Q: What does r2SCAN give for L10 PtHg (201)?
A: The work function Φ is 4.56 eV.

Q: What does r2SCAN give for Na2NiBeGa4As3 (R3m) (spin-orbit: if heavy)?
A: The electrical resistivity of a square nanowire 8 nm wide at 300 K (r2SCAN, with any SOC correction) is 32.5 μΩ cm.